{"formula": "AuGeNbO₅", "sg": "P2₁/c", "xc": "DFT-r2SCAN", "volume of the unit cell (32 atoms) [Å³]": 428.2}
{"formula": "MgAgN", "sg": "Pnma", "xc": "PET-MAD-S 1.6 (machine-learned potential)", "volume of the unit cell (12 atoms) [Å³]": 158.8}
{"formula": "Na3U3NpN8", "sg": "R-3m", "xc": "DFT-r2SCAN", "unit cell volume (hexagonal axes) [Å³]": 717.3, "number of formula units Z": 3, "volume per atom [Å³]": 15.94}
{"formula": "CuSiP₂", "sg": "P-4m2", "xc": "revTPSS", "unit cell volume (Z = 1) [Å³]": 70.10, "volume per atom [Å³]": 17.52}